Calculated properties

At the r2SCAN meta-GGA level, Au5Si in #8 shows a reflectance (450 nm) of 58 %, a reflectance (550 nm) of 67 %, a reflectance (633 nm) of 67 % and a reflectance (650 nm) of 67 %.